Na3MoO3N [Pmn21], holes by HSE06+SOC (remark: The holes are so heavy that they may hop rather than move in bands, which the calculation assumes) -> Seebeck coefficient at 900 K (doping 1e+18 per cm³) 899 μV/K, Seebeck coefficient at 900 K (doping 1e+19 per cm³) 700 μV/K, Seebeck coefficient at 900 K (doping 1e+20 per cm³) 502 μV/K, Seebeck coefficient at 900 K (doping 1e+21 per cm³) 302 μV/K
Gd211 [Pnma] by r²SCAN0 -> calculated band gap 5.16 eV
Pd$_2$Pt$_5$Sn [Pbam] by DFT-r2SCAN -> states at the Fermi level 0.78 per eV per atom
La$_2$Pd$_5$Sn$_2$ [P4/mmm] by DFT-r2SCAN -> states at the Fermi level per eV per atom of its element (La 5d) 0.64, states at the Fermi level per eV per atom of its element (La 4f) 0.060, states at the Fermi level per eV per atom of its element (Pd 4d) 0.19, states at the Fermi level per eV per atom of its element (Sn 5s) 0.032, states at the Fermi level per eV per atom of its element (Sn 5p) 0.53